- Ag5TiS4 (space group P21/c): r2SCAN+rVV10 (remark: the magnetic order is undecided) total spin moment 0.14 μB/formula unit
- AgMn2AsTe4 (space group I-42m): optB86b-vdW (remark: not the ground state) magnetic moment per formula unit 9.69 μB
- Ni21B6Sb2 (space group Fm-3m): r²SCAN magnetic moment 1.46 μB per formula unit
- orthorhombic La2Co2AlC (space group Immm): r²SCAN magnetic moment 0.00 μB/formula unit
- tetragonal RbCuScN2 (space group P-4m2): GGA-PBEsol total spin moment 0.00 μB/formula unit
- tetragonal Cs2HfSBr4 (space group P4/mmm): r2SCAN+rVV10 magnetic moment 0.00 μB per formula unit
- monoclinic ScTi3Be2Si4 (space group Cm): r²SCAN total spin moment per formula unit 0.00 μB
- cubic Os2TaGa (space group Fm-3m): GGA-PBEsol net magnetic moment 0.00 μB/formula unit
- orthorhombic Fe2NiCu (space group Pmmm): r²SCAN total magnetic moment 6.4 μB/formula unit
- tetragonal BaLaGaHfO6 (space group I-4): r²SCAN magnetic moment 0.00 μB per formula unit
- tetragonal Mn5SbTe2 (space group I4/mmm): HSE (remark: another spin order may be lower) magnetic moment per formula unit 19.14 μB
- rhombohedral Ca7MgZr8(BO3)16 (space group R-3): PBE0 net magnetic moment 0.00 μB/formula unit
- tetragonal K2HgS2 (space group I4/mmm): r²SCAN total magnetic moment 0.00 μB/formula unit
- orthorhombic RbUN2 (space group Imma): r²SCAN magnetic moment per formula unit 0.00 μB
- orthorhombic FePtPd3Mn3 (space group Pmm2): GGA-PBEsol (remark: not the ground state) magnetic moment 15.23 μB/formula unit
- CsCl-type TiCo: GGA-PBE magnetic moment 0.87 μB per formula unit
- YNiCo (space group Imma): r²SCAN (remark: other calculations of this phase find no net moment) total magnetic moment 1.01 μB/formula unit
- KCN (space group C2): r²SCAN magnetic moment per formula unit 0.00 μB
- tetragonal Ca3La3Sb4 (space group P4/nmm): r²SCAN total magnetic moment per formula unit 0.09 μB
- tetragonal diiron arsenide (Fe2As) (space group P4/nmm): GGA-PBEsol (remark: other calculations of this phase find no net moment) magnetic moment 3.2 μB per formula unit
- monoclinic CdNi3O4 (space group C2/m): GGA-PBE magnetic moment 0.00 μB/formula unit
- monoclinic NiSi5P4 (space group P21): r²SCAN net moment 0.00 μB/formula unit
- trigonal Cs3NaCr2Cl9 (space group P-3m1): r2SCAN+U+rVV10 magnetic moment 7.00 μB per formula unit
- hexagonal SnTaSe2 (space group P-6m2): GGA-PBE magnetic moment per formula unit 0.00 μB